r2SCAN run on HfFeSi2 (Pnma) finished: mean Bader basin volume (Hf) = 12.8 Å³, mean Bader basin volume (Fe) = 12.8 Å³, mean Bader basin volume (Si) = 15.0 Å³
r2SCAN run on Ta3As (C2/c) finished: plasma frequency = 1.88 eV, rms Fermi velocity = 2.13 ×10⁵ m/s, resistivity times mean free path = 32.4 ×10⁻¹⁶ Ω m², lowest plasma frequency = 1.64 eV, highest plasma frequency = 2.12 eV, resistivity times mean free path along best axis = 26.9 ×10⁻¹⁶ Ω m²
r2SCAN+rVV10 run on C10H8ClMnN3O2 (P-1) finished: elastic constant (C44) = 2.4 GPa, elastic constant (C55) = 5.1 GPa, elastic constant (C66) = 6.3 GPa, elastic constant (C14) = -0.3 GPa, elastic constant (C15) = 2.2 GPa, elastic constant (C16) = -2.5 GPa
r2SCAN run on Ni2S3 (R-3) finished: Curie temperature = 237 K, mean field temperature = 335 K, Curie Weiss temperature = -329 K, magnon bandwidth = 213 meV
r2SCAN+rVV10 and r2SCAN run on CaSn2Te3 (Immm) finished: hole Frohlich coupling = 0.505, hole polaron binding = 7.6 meV, hole polaron mass = 0.13 m_e, mean longitudinal polar phonon = 15 meV
r2SCAN + spin-orbit coupling run on K2Na2CeO4 (C2/m) finished: valence spin splitting = 0.00 meV, valence spin splitting coefficient α = 0.00 eV Å, conduction spin splitting = 0.00 meV, conduction spin splitting coefficient α = 0.00 eV Å
r2SCAN+rVV10 run on BrI2Pu (Immm) finished: hole mass (along b) = 2.2 m_e, hole mass (along a) = 8.0 m_e, hole mass (along c) = 35 m_e
r2SCAN run on O6PdScTe (P42nm) finished: cohesive energy = 4.69 eV/atom, formation energy with spin-orbit coupling = -1.639 eV/atom
r2SCAN+D3(BJ)-ATM run on MgIr2 (P63/mmc), neutral Ir vacancy (6-fold site), 36-atom cell, Ir-rich finished: defect formation energy = 2.57 eV
r2SCAN run on HfLa2O6Sr (R3) finished: vibrational free energy (50 K) = 51 meV/atom, vibrational free energy (100 K) = 49 meV/atom, vibrational free energy (200 K) = 36 meV/atom, vibrational free energy (298 K) = 15 meV/atom, vibrational free energy (600 K) = -90 meV/atom, vibrational free energy (1000 K) = -285 meV/atom
r2SCAN+rVV10 run on C21H24O8S2 (P1) finished: mean electron mass = 4.80 m_e
r2SCAN run on Nb3STe (P21/m) finished: mean interband ε2 from 800 to 2500 nm = 26